Calculated properties

compound, space group, method, remark, result
monoclinic Si4B4O7N4H2, "C2, no. 5", r2SCAN, -, magnetic moment per formula unit 0.00 μB
orthorhombic WTaNaO6, "Imma, no. 74", r2SCAN, -, magnetic moment per formula unit 0.00 μB
triclinic Mn2CuAs2O8, "P-1, no. 2", TPSSh, other calculations of this phase find no net moment, net magnetic moment per formula unit 10.99 μB
orthorhombic Fe2CdAg2Se5, "Cmc21, no. 36", r2SCAN, -, net magnetic moment per formula unit 0.00 μB
orthorhombic potassium cuprate(III), "Cmcm, no. 63", PBE, -, total magnetic moment 0.00 μB/formula unit
orthorhombic TcFeNa2F8, "Cmmm, no. 65", r2SCAN+U, -, total spin moment 1.00 μB per formula unit
triclinic AlInAg2SeS3, "P1, no. 1", r2SCAN, -, magnetic moment per formula unit 0.00 μB
Fe5AgPt3Ni, Pmm2, PBEsol, another spin order may be lower, net moment 15.69 μB per formula unit
orthorhombic GaAl2Co9, "Immm, no. 71", SOGGA, another spin order may be lower, total magnetic moment per formula unit 11.92 μB
KNd(SO4)2, P-1, r2SCAN+rVV10, 4f moments left out, magnetic moment 0.00 μB per formula unit
monoclinic CsSiNH4F14, "P21, no. 4", r2SCAN, -, magnetic moment 0.00 μB/formula unit
monoclinic AgHoBaS3, "C2/m, no. 12", HSE06+D3, 4f moments left out, total magnetic moment 0.00 μB/formula unit